First-principles data

PET-OMat-S (machine-learned potential) gives rhombohedral KNbO3 (R3m) (+2% biaxial strain in the (10-10) plane) a ΔE vs. the undeformed cell of 3.080 meV per atom and an avg. in-plane stress (+ = tension) of 2.108 GPa. r2SCAN+rVV10 gives orthorhombic AlBa₃Sb₃ (Cmce, No. 64) an electron mass parallel to the c-axis of 0.46 mₑ, an electron effective mass along the a axis of 0.71 mₑ and an electron effective mass along [010] of 0.75 mₑ.